BaZn₄ (I4/mmm) was studied in r2SCAN, where its total spin moment per formula unit equals 0.00 μB.
Within PBE, Cs₅GdS₄ (P4̄m2) is found to have a total spin moment per formula unit of 7.0 μB.
CsMn4O5F (P-4m2) was studied in r2SCAN, where its total spin moment per formula unit equals 0.00 μB.
Within r2SCAN, CeThOsIr (Amm2) is found to have a total spin moment per formula unit of 0.00 μB.
Within r2SCAN, ScTaCo4 (F-43m) is found to have a total spin moment per formula unit of 4.27 μB.
Al₃BO₆ (P1̄) was studied in r2SCAN, where its total spin moment per formula unit equals 0.00 μB.
Within r2SCAN, Mg₅Pt₁₀Si₁₆ (F4̄3m) is found to have a total spin moment per formula unit of 0.00 μB.
VMoS₂Te₂ (Cm) was studied in vdW-DF-cx (remark: another spin order may be lower), where its total spin moment per formula unit equals 0.70 μB.
CrNiC (Pmc2₁) was studied in r2SCAN, where its total spin moment per formula unit equals 0.00 μB.
FePt₂Ni (P4/mmm) was studied in WC, where its total spin moment per formula unit equals 4.63 μB.
Eu2SnTiO6 (P4/mmm) was studied in HSE06 (remark: another spin order may be lower), where its total spin moment per formula unit equals 14.0 μB.
NaAuO2 (Cmcm) was studied in r2SCAN, where its total spin moment per formula unit equals 0.00 μB.